First-principles data

At the PET-OMat-S (machine-learned potential) level, GaInAl2N4 (space group C2/m) shows a unit-cell volume (16 atoms) of 158.8 Å³. According to PBEsol, orthorhombic GaPb2AgS4 (space group #31) has a unit-cell volume (16 atoms) of 422.1 Å³. At the rev-vdW-DF2 level, monoclinic NbHfS4 (space group #12) shows a unit-cell volume of 243.5 Å³ and a number of atoms in the cell of 12. According to PBEsol, trigonal Ga2CuNi3Hf2 (space group #156) has a unit-cell volume of 113.8 Å³ and a number of formula units Z of 1. At the r2SCAN+rVV10 level, monoclinic RbTiO10N3 (space group #4) shows a unit-cell volume of 416.4 Å³ and a number of atoms in the cell of 30. At the PET-OMAD-S (machine-learned potential) level, Hg2SSe (space group P3m1) shows a unit-cell volume (4 atoms) of 108.1 Å³. According to r2SCAN, trigonal Zn2MgCd3O6 (space group #157) has a unit-cell volume (Z = 1) of 167.3 Å³ and a volume per atom of 13.94 Å³. According to PBE, cubic PdBaSi (space group #198) has a unit-cell volume (12 atoms) of 304.6 Å³. At the OFR2 level, cubic Sn3In5Ni4 (space group #215) shows a unit-cell volume (Z = 1) of 230.9 Å³ and a volume per atom of 19.24 Å³. According to rVV10, orthorhombic Ga2S2BrI (space group #25) has a unit-cell volume of 153.8 Å³, a number of atoms in the cell of 6 and a volume per atom of 25.63 Å³. At the r2SCAN+rVV10 level, CoNiSi4 (space group P4/mmm) shows a unit-cell volume (Z = 1) of 75.46 Å³. At the r2SCAN+rVV10 level, monoclinic Ru3P4 (space group #15) shows a unit-cell volume of 407.7 Å³, a number of formula units Z of 4 and a volume per atom of 14.56 Å³. According to r2SCAN+U+rVV10, rhombohedral Mg4NiO6H2 (space group #166) has a unit-cell volume (hexagonal axes, 39 atoms) of 335.0 Å³. At the r2SCAN level, Sc4TaTiCo6 (space group I4/mmm) (remark: doubtful) shows a unit-cell volume of 359.7 Å³ and a number of formula units Z of 2. According to PBE+D3(BJ), rhombohedral Sn4S6TeSe (space group #160) has a unit-cell volume (hexagonal axes) of 888.7 Å³ and a number of atoms in the cell of 36. According to LDA, monoclinic Ni3ScAs2 (space group #12) has a unit-cell volume (Z = 6) of 476.6 Å³.